Crystal; Symmetry; Theory; Result
MgSn(BO3)2; R-3; r²SCAN; static dielectric constant ε_0 8.1
cubic Fe4InSb12; Im-3; r²SCAN; "mean atoms-in-molecules (AIM) charge on Fe 0.08 e; mean atoms-in-molecules (AIM) charge on In 0.45 e; mean atoms-in-molecules (AIM) charge on Sb -0.06 e"